Simulation summary

VPdS2 in #160 was studied in r2SCAN, where its unscreened Drude plasma energy equals 2.53 eV, its lowest bulk plasmon energy equals 6.03 eV, its threshold photon energy ħω_ib for interband absorption equals 0.50 eV, its fraction of incident sunlight absorbed by an opaque specimen equals 54 %, its visible light transmittance of a 10 nm film equals 28 % and its spectral width of the indefinite-permittivity range equals 0.00 eV.

In2PtNiMg4 in #187 was studied in r2SCAN, where its Fermi-level density of states equals 0.35 per eV per atom.

Within r2SCAN+rVV10, Cu2Ca3O4Br2 in #139 (at 600 K) is found to have a third-order anharmonic force in classically sampled thermal configurations as a percent of the harmonic force of 25, a percentage share of four-phonon interactions in the scattering of heat-conducting phonons of 17 and a percentage contribution of tunneling to thermal conductivity of 17.

Cu2NiZrO4 in P2/m was studied in PET-OMat-S (machine-learned potential) (remark: without LO-TO splitting), where its highest-frequency Γ mode without LO–TO splitting equals 687 cm-1.

CuAu-I AlInAs2 was studied in r2SCAN, where its calculated E_gap equals 1.2 eV.

SnInPd2Ba in #129 was studied in r2SCAN, where its imaginary part of the interband dielectric function at 0.5 eV equals 70, its imaginary part of the interband dielectric function at 0.75 eV equals 46, its imaginary part of the interband dielectric function at 1 eV equals 32, its imaginary part of the interband dielectric function at 1.25 eV equals 22, its imaginary part of the interband dielectric function at 1.5 eV equals 16 and its imaginary part of the interband dielectric function at 2 eV equals 11.

Mn6C2O in #136 was studied in PBEsol, where its E_form equals -0.2 eV per atom.

Electrons in TbSb in Fm-3m was studied in r2SCAN + spin-orbit coupling (remark: The undoped crystal's own electrons and holes change the coefficient by 10 μV/K or more up to 10²⁰ per cm³ at 300 K, up to 10²¹ at 600 K and up to 10²¹ at 900 K, and the second set's often at heavier doping and lower temperature too. Those values hang on the overlap, and on giving electrons and holes the same relaxation time. r2SCAN can close a real gap. In the DFT code and without spin-orbit coupling, HSE06 gives these bands no gap), where its absolute Seebeck coefficient S(T = 900 K) at doping level N = 1e+18 cm⁻³ equals -18 uV/K, its absolute Seebeck coefficient S(T = 900 K) at doping level N = 1e+19 cm⁻³ equals -18 uV/K, its absolute Seebeck coefficient S(T = 900 K) at doping level N = 1e+20 cm⁻³ equals -19 uV/K and its absolute Seebeck coefficient S(T = 900 K) at doping level N = 1e+21 cm⁻³ equals -28 uV/K.

NiYRbCl6 in #149 was studied in r2SCAN+U+rVV10, where its closest Ni–Cl contact distance equals 2.43 Å, its closest Y–Cl contact distance equals 2.63 Å and its closest Rb–Cl contact distance equals 3.23 Å.

AuBaO2 in #12 was studied in r2SCAN, where its stiffness coefficient c44 equals 17.4 GPa, its stiffness coefficient c55 equals 34.4 GPa, its stiffness coefficient c66 equals 24.0 GPa, its stiffness coefficient c15 equals 0.1 GPa, its stiffness coefficient c25 equals 0.4 GPa and its stiffness coefficient c35 equals 1.1 GPa.

Within HSE06, Mg3CaSiN4 in #88 is found to have a calculated direct band gap of 3.90 eV and a calculated band gap in the presence of spin-orbit coupling of 3.70 eV.

Within r2SCAN+rVV10 with HSE06 band edges, MgBr2 on GaGeTe is found to have an electron barrier from GaGeTe into MgBr2 of 1.54 eV.